Simulation summary

compound  symmetry  system  theory  result
rhombohedral NaLi$_{2}$NpBr$_{6}$  R3, rhombohedral  -  r2SCAN+rVV10  distance to the convex hull 45 meV per atom; E$_{coh}$ 3.61 eV/atom; density 4.51 g/cm^3; spin-orbit-corrected formation energy per atom -1.765 eV/atom
monoclinic Cu$_{2}$ZrTeSe$_{2}$  C2/m, monoclinic  -  r2SCAN shifted to the HSE06 gap  theoretical excess of the optical onset over the energy gap 0.31 eV; threshold energy for direct absorption of 10 per micrometer 1.51 eV; direct contribution to the absorption coefficient at 589 nm 21 per μm; ideal solar cell efficiency η (thickness L = 0.5 μm, direct absorption) 13.0 %
orthorhombic Pt$_{2}$Ga  Pnma, orthorhombic  -  r2SCAN meta-GGA  PDOS(E$_{F}$) of platinum 5d orbitals per eV per atom of Pt 0.35; PDOS(E$_{F}$) of gallium 4s orbitals per eV per atom of Ga 0.059; PDOS(E$_{F}$) of gallium 4p orbitals per eV per atom of Ga 0.23
triclinic Ag$_{2}$HPS$_{4}$  P1, triclinic  -  PET-MAD-S 1.6 (machine-learned potential)  E$_{f}$ -0.3 eV/atom
monoclinic CaZrHf$_{2}$O$_{7}$  C2, monoclinic  +2% equibiaxial strain in (001)  DFT (PBEsol)  V/N 16 Å³/atom
cubic MgO (magnesium oxide)  Fm-3m, cubic  complex formed by an oxygen-site vacancy and an oxygen-site vacancy (V$_{O}$–V$_{O}$)  r2SCAN meta-GGA  lowest calculated energy vs. the NN pair (charge +4, separation 4.21 Å) 0.21 eV
tetragonal K$_{2}$CdO$_{2}$  I4/mmm, tetragonal  -  r2SCAN meta-GGA  lowest optical phonon frequency at Γ (imaginary shown as negative) 78.09 cm^-1; lattice thermal conductivity at room temperature, averaged over x, y and z 3.207 W/mK; lattice contribution to the thermal conductivity normal to the c axis at room temperature 2.763 W/mK; lattice contribution to the c-axis thermal conductivity at room temperature 4.095 W/mK; average lattice thermal conductivity of the isotopically pure crystal at room temperature 3.240 W/mK
monoclinic Y$_{6}$Se$_{3}$S$_{2}$  C2/m, monoclinic  -  r2SCAN meta-GGA  plasma energy 2.75 eV; RMS Fermi velocity 4.02 ×10⁵ m/s; electrical resistivity times electron MFP 28.0 ×10⁻¹⁶ Ω m²; smallest principal plasma frequency 2.23 eV; largest principal value of ω$_{p}$ 3.18 eV; ρ × λ (best axis) 22.5 ×10⁻¹⁶ Ω m²